compound  symmetry  theory  result
tetragonal calcium difluoride (CaF2)  P4_2/mnm  DFT-HSE06  cell volume V (6 atoms) 96.24 Å³
orthorhombic GeO32Ti12W2  Fmmm  r2SCAN+rVV10  cell volume V (Z = 4) 1993 Å³